{"compound": "La2SbTe", "space_group": "R-3m", "method": "LDA", "E_f [eV atom⁻¹]": -1.5}
{"compound": "O8 Si1 Zr3", "space_group": "I-42m", "method": "PBE0", "E_f [eV atom⁻¹]": -3.4}
{"compound": "O5 Si1 Sn2 Zn1", "space_group": "P1", "method": "r²SCAN+rVV10", "E_f [eV atom⁻¹]": -2.0}
{"compound": "Br6 In1 Na1 Th1", "space_group": "P-31c", "method": "r²SCAN+rVV10", "E_f [eV atom⁻¹]": -1.6}
{"compound": "antiperovskite Mn3PtN", "space_group": "Pm-3m", "method": "r²SCAN", "E_f [eV atom⁻¹]": -0.7}
{"compound": "Cu2HgSnTe3Se", "space_group": "Cm", "method": "HSEsol", "E_f [eV atom⁻¹]": -0.3}
{"compound": "Li5Be2Si2", "space_group": "P-3m1", "method": "r²SCAN", "E_f [eV atom⁻¹]": -0.2}
{"compound": "Cu1 Sc1 Sr1 Te3", "space_group": "Cmcm", "method": "r²SCAN-L", "remark": "doubtful: it includes the strain energy of another functional's geometry", "E_f [eV atom⁻¹]": -1.2}
{"compound": "Nd2Ti2O7", "space_group": "P21", "method": "r²SCANh", "E_f [eV atom⁻¹]": -3.6}
{"compound": "Sc3 Sn1", "space_group": "Pm-3m", "method": "MACE-MPA-0 (machine-learned potential)", "E_f [eV atom⁻¹]": -0.4}
{"compound": "Sr4IrO6", "space_group": "R-3c", "method": "r²SCAN", "E_f [eV atom⁻¹]": -2.5}
{"compound": "Sc6 Sn1 Zr1", "space_group": "P4/mmm", "method": "r²SCAN", "E_f [eV atom⁻¹]": -0.2}
{"compound": "Ga2 Hf1 Pt1", "space_group": "Cmcm", "method": "rev-vdW-DF2", "remark": "doubtful: it includes the strain energy of another functional's geometry", "E_f [eV atom⁻¹]": -0.7}
{"compound": "Ca2Pt2Cd", "space_group": "Immm", "method": "r²SCAN+SOC", "remark": "doubtful: it includes the strain energy of another functional's geometry", "E_f [eV atom⁻¹]": -0.9}
{"compound": "V3Mo3Sn2", "space_group": "R32", "method": "AM05", "E_f [eV atom⁻¹]": -0.1}
{"compound": "Au6 Pd2 V1", "space_group": "C2/m", "method": "r²SCAN", "E_f [eV atom⁻¹]": -0.1}
{"compound": "A15 vanadium-gallium", "method": "revPBE", "E_f [eV atom⁻¹]": -0.2}
{"compound": "AgSnSb2", "space_group": "Cmmm", "method": "LDA", "E_f [eV atom⁻¹]": 0.1}
{"compound": "Cs2 Te6 U1 Y2", "space_group": "C2/m", "method": "r²SCAN+rVV10", "E_f [eV atom⁻¹]": -1.5}
{"compound": "Cs3La2PuTe6", "space_group": "C2/m", "method": "r²SCAN+rVV10", "E_f [eV atom⁻¹]": -1.7}
{"compound": "Ba2 Bi1 In1 S5", "space_group": "Cmc21", "method": "r²SCAN+D4", "E_f [eV atom⁻¹]": -1.5}
{"compound": "Bi2 Ir2 Y7", "space_group": "Imm2", "method": "r²SCAN", "E_f [eV atom⁻¹]": -0.8}
{"compound": "Al4 Ga1 N3 Sb2", "space_group": "C2", "method": "PBEsol", "E_f [eV atom⁻¹]": -0.5}
{"compound": "CH2O2·HF", "space_group": "Pnma", "method": "r²SCAN+rVV10", "E_f [eV atom⁻¹]": -1.2}